First-principles data

| Crystal | Symmetry | Functional | Remark | Result |
|---|---|---|---|---|
| MnFe₂Al₃ | P2/m | PET-OMat-S (machine-learned potential) | - | conventional cell volume 73.10 Å³; number of atoms in the cell 6 |
| Fe₂Rh₅Si | P4/mmm | r2SCAN | - | unit-cell volume (Z = 1) 106.2 Å³ |
| ScIn3N4 | Pm-3m | PBE | - | unit cell volume 101.7 Å³; number of formula units Z 1 |
| behierite (TaBO₄) | - | PBE0 | - | volume of the unit cell (24 atoms) 211.2 Å³ |
| W2Ta2STe7 | Cm | rev-vdW-DF2 | - | cell volume V (24 atoms) 606.4 Å³; volume per atom 25.27 Å³ |
| Li₄H₁₆As₃PC₄O₁₂ | P1 | rVV10 | doubtful: the cell isn't fully relaxed | volume of the conventional unit cell (Z = 1) 417.8 Å³; volume per atom 10.45 Å³ |
| ordered InAs₀.₅Sb₀.₅ | P3m1 | PET-OMAD-S (machine-learned potential) | - | unit cell volume 125.5 Å³; number of atoms in the cell 4 |
| Mn₄OSe₃ | I4̄2m | BEEF-vdW | - | conventional cell volume (Z = 2) 343.4 Å³; volume per atom 21.46 Å³ |
| ScZn2 | P6/mmm | PBEsol | - | unit cell volume (Z = 1) 50.00 Å³ |
| LiGaSiS₄ | I4̄ | HSEsol | - | unit cell volume (14 atoms) 282.7 Å³ |
| GeSSe | P6₃mc | SCAN+rVV10 | - | volume of the unit cell 128.1 Å³; number of atoms in the cell 6 |
| WMoO₆ | P4mm | PET-OMAD-S (machine-learned potential) | - | conventional cell volume 111.6 Å³; number of formula units Z 1 |
| In3BP3As | Amm2 | GFN1-xTB (tight binding) | - | volume of the conventional unit cell 365.8 Å³; number of atoms in the cell 16; volume per atom 22.86 Å³ |
| Ag3PSe4 | P-43m | PBEsol | - | cell volume V (8 atoms) 194.8 Å³; volume per atom 24.35 Å³ |
| Pt2NiGe | Fmmm | HSE06 | - | unit cell volume 439.5 Å³; number of formula units Z 8 |
| L12 MnPd3 | Pm-3m | r2SCAN | - | cell volume V (4 atoms) 59.63 Å³; volume per atom 14.91 Å³ |
| Heusler Mn2VGa | Fm-3m | PBE | - | unit cell volume (16 atoms) 196.8 Å³ |
| OsAgO₄ | I4̄ | r2SCAN | doubtful: it relaxed to a cell whose proportions differ from the given one's by over 8% | volume of the conventional unit cell (Z = 2) 205.2 Å³; volume per atom 17.10 Å³ |
| Bi₂SiO₅ | Cmc2₁ | PBEsol | - | cell volume V (Z = 4) 442.9 Å³; volume per atom 13.84 Å³ |
| YGa2 | P6/mmm | PET-MAD-S 1.6 (machine-learned potential) | - | volume of the conventional unit cell 62.06 Å³; number of atoms in the cell 3; volume per atom 20.69 Å³ |
| marcasite-type RuAs2 | Pnnm | PBE | - | volume of the unit cell 103.4 Å³; number of atoms in the cell 6 |
| Mn₁₆O₄₈ICl₁₅ | Pm | HSE06+D3 | - | volume of the unit cell 1429 Å³; number of formula units Z 1 |
| ScTa₂Ru | Immm | r2SCAN+SOC | - | volume of the unit cell 139.3 Å³; number of formula units Z 2 |
| HfAu₃S₄ | P4̄3m | HSE06 | - | cell volume (8 atoms) 218.6 Å³ |